DFT results

With r2SCAN+SOC, we obtain for Sr3GeN in Pm-3m, no. 221 a μ_orb of Ge (spins ∥ a) of 0.008 Bohr magnetons. Calculations on Sr2MgO2I2 in C2/m, no. 12 with DFT (r2SCAN) yield a Debye temperature from elastic constants of 212.0 K. With DFT (r2SCAN), we obtain for Li4SiSe4 in Cmcm, no. 63 a ΔH_f of -1.14 eV atom⁻¹. Calculations on KNiPaTe3 in P21/m with r2SCAN+rVV10 yield a density of states at the Fermi level with spin-orbit coupling of 0.49 per eV per atom.